{"formula": "C4H10N4Se2", "sg": "#14", "xc": "r²SCAN+D3(BJ)", "theoretical bandgap energy [eV]": 2.78}
{"formula": "Mg16InAl12", "sg": "I-43m", "xc": "r²SCAN", "theoretical bandgap energy [eV]": 0.00}